Calculated properties

Ni8Sb2P in C2/m by PBEsol (remark: doubtful: it relaxed to a cell whose proportions differ from the given one's by over 8%) → lowest optical phonon at the zone centre (negative if imaginary) 74.24 cm⁻¹
ordered TiTe0.75Se0.25 in C2, No. 5 by HSE06 → lowest optical phonon at the zone centre (negative if imaginary) 105.5 cm⁻¹
Hf3LiAl2 in P4/mmm by PET-MAD-S 1.6 (machine-learned potential) → lowest optical phonon at the zone centre (negative if imaginary) 63.89 cm⁻¹
AlTiSb in P4/nmm, No. 129 by PBEsol → lowest optical phonon at the zone centre (negative if imaginary) 75.97 cm⁻¹, resistivity from phonons at 300 K (in the basal plane) 27.07 μΩ cm, resistivity from phonons at 300 K (along c) 62.65 μΩ cm, electron-phonon coupling constant λ 0.585, electrons' mean free path at 300 K 3.737 nm